Cu as a dilute alloying solute in hexagonal tungsten molybdenum carbide WMo2C3 in P-6m2 was studied in r2SCAN meta-GGA, where its enthalpy of dissolution per Cu atom equals 3.96 eV, its copper solution energy E_sol at saturation equals 3.96 eV, its Cu solute misfit volume ΔV equals -1.1 Å³ and its ΔH_sol(saturation) − ΔH_sol(elemental reference) equals 0.00 eV.